Cu(111) [Fm3̄m]/Te₄O₉(0001) [R3̄] by r2SCAN+rVV10 (remark: this method failed a lab check: work of separation) → work of separation per unit area 0.899 J/m^2
Al(111)/CaF₂(110) interface by r2SCAN+rVV10 (remark: this method failed a lab check: a work of adhesion's change between two substrates) → interface separation energy 0.430 J/m^2, adhesion work (no more than twice the surface energy of the metal) 0.431 J/m^2, contact angle θ 126 °